Calculated properties

Compound	Space group	Case	Method	Result
strontium aluminum niobate (Sr2AlNbO6)	Fm-3m, no. 225	-	r²SCAN	electron Frohlich coupling 2.98; electron polaron binding 239 meV; electron polaron mass 2.2 m_e; hole Frohlich coupling 3.42; hole polaron binding 277 meV; hole polaron mass 3.8 m_e
ordered ZnS0.5Te0.5	R3m, no. 160	-	Stillinger-Weber (force field)	lowest optical phonon at the zone centre (negative if imaginary) 49.37 cm⁻¹
KHI2	I4/mcm	(100) surface, 11.8 Å film	vdW-DF3-opt1	surface electron affinity 2.45 eV
Li2CrHf2S6	C2/m, no. 12	-	r²SCAN	hole mass (along b) 1.4 m_e; hole mass (at 14° from [10−1]) 3.4 m_e; hole mass (at 16° from [101]) 4.3 m_e
TmBi2O4Br	P4/mmm, no. 123	temp. 600 K	r²SCAN	median speed (heat carriers along the worst direction) 1.4 km/s; median lifetime (heat carriers along the worst direction) 16 ps
TiAlSi	Cmcm	-	r²SCAN	mean energy of a set of vacancies 1.66 eV
Rb2MnTe2	Ibam	-	r2SCAN+rVV10	energy above hull 0.0 meV/atom; cohesive energy 3.11 eV/atom; density 4.12 g/cm³; formation energy with spin-orbit coupling -1.073 eV/atom
CrVMo2O6	R3, no. 146	-	r2SCAN+U	rms displacement along one axis at 298 K (Cr) 0.057 Å; rms displacement along one axis at 298 K (V) 0.060 Å; rms displacement along one axis at 298 K (Mo) 0.056 Å; rms displacement along one axis at 298 K (O) 0.070 Å